Calculated properties

crystal	method	remark	result	lab value
rhombohedral thallium(I) oxide (0001)/monoclinic lithium orthotantalate (001)	r²SCAN+rVV10	-	separation work 0.370 J m⁻²; shortest interatomic distance across the interface 3.09 angstrom; interfacial dipole energy -0.220 eV	-
hexagonal yttrium diboride (10-11)/cubic sodium(110)	r²SCAN+rVV10	-	separation work 1.01 J m⁻²; shortest interatomic distance across the interface 2.70 angstrom; CPD 0.51 eV	-
Fm-3m Ag(111) on F-43m BAs(111)A, fit 3	r²SCAN+rVV10	this method failed a lab check: work of separation	separation work 1.53 J m⁻²	-
hexagonal manganese telluride (0001)/orthorhombic Ag5SbS4(110)	r²SCAN+rVV10	-	separation work 1.13 J m⁻²; shortest interatomic distance across the interface 2.50 angstrom; interfacial dipole energy 0.82 eV	-
rhombohedral alumina(01-12)/cubic cadmium telluride (110)	r²SCAN+rVV10	-	separation work 0.551 J m⁻²; shortest interatomic distance across the interface 2.35 angstrom; interfacial dipole energy -0.342 eV	-
cubic iridium(111)/hexagonal osmium(0001)	r²SCAN+rVV10	-	separation work 6.64 J m⁻²; shortest interatomic distance across the interface 2.68 angstrom; CPD 0.150 eV	-
cubic lanthanum bismuthide (100)/cubic rubidium hexachlorotellurate (100)	r²SCAN+rVV10	this method failed a lab check: work of separation	separation work 0.24 J m⁻²	-
F-43m TiCoSb(110) on R-3 Ba2BiSbO6(11-20)	r²SCAN+rVV10	-	separation work 2.23 J m⁻²; shortest interatomic distance across the interface 1.82 angstrom; interfacial dipole energy 0.218 eV	-
P63mc ZnO(11-20) on Pmc21 InGaN2(100) [wurtzite (11-20)], fit 3	r²SCAN+rVV10	-	separation work 3.02 J m⁻²; shortest interatomic distance across the interface 1.98 angstrom; interfacial dipole energy 0.675 eV	-
iridium(001) on zinc aluminate (001) (spinel structure)	r²SCAN+rVV10	this method failed a lab check: a work of adhesion's change between two substrates	ideal work of separation (W_sep) 1.40 J m⁻²; adhesion work (no more than twice the surface energy of the metal) 1.40 J m⁻²; equilibrium contact angle 127 degrees	-
tetragonal niobium arsenide (101)/orthorhombic AgCu2PS4(110)	r²SCAN+rVV10	this method failed a lab check: work of separation	separation work 1.50 J m⁻²	-
gold(111) on titanium dioxide (100) (rutile structure)	r²SCAN+rVV10	this method failed a lab check: a work of adhesion's change between two substrates	ideal work of separation (W_sep) 0.42 J m⁻²; adhesion work (no more than twice the surface energy of the metal) 0.42 J m⁻²; equilibrium contact angle 131 degrees	Au on TiO2: work of adhesion = 0.71 J/m² ((110) face, solid metal particles, ultrahigh vacuum, HRSEM particle shape)